{"formula": "amorphous HfO2", "case": "Tl on Hf's site, mean over sites, Fermi level at the valence band's top, against hcp Tl and hcp Hf", "xc": "r²SCAN", "remark": "the same calculation in HSE06 failed its lab check; a learned potential made the glass", "defect formation energy E_f in the 0 charge state [eV]": 10.45, "defect formation energy E_f in the -1 charge state [eV]": 10.90, "defect formation energy E_f in the -2 charge state [eV]": 14.00, "defect formation energy E_f in the -3 charge state [eV]": 16.08}
{"formula": "amorphous ZnSnO3", "case": "interstitial F, mean over sites, Fermi level at the valence band's top, against F2 molecules", "xc": "HSE", "remark": "this method failed its lab check; a learned potential made the glass", "defect formation energy E_f in the -1 charge state [eV]": 0.13}
{"formula": "a-La2Si2O7", "case": "Fe on the Si site (FeSi), mean over sites, Fermi level at the valence band's top, against bcc Fe and Si", "xc": "r²SCAN", "remark": "the same calculation in HSE06 failed its lab check; a learned potential made the glass", "defect formation energy E_f in the 0 charge state [eV]": 5.55, "defect formation energy E_f in the -1 charge state [eV]": 6.90, "defect formation energy E_f in the -2 charge state [eV]": 10.18, "defect formation energy E_f in the -3 charge state [eV]": 14.55}
{"formula": "a-LaAlO3", "case": "Hf on the La site (HfLa), mean over sites, Fermi level at the valence band's top, against hcp Hf and double hcp La", "xc": "r²SCAN", "remark": "the same calculation in HSE06 failed its lab check; a learned potential made the glass", "defect formation energy E_f in the +1 charge state [eV]": -2.10, "defect formation energy E_f in the 0 charge state [eV]": 1.78, "defect formation energy E_f in the -1 charge state [eV]": 5.70}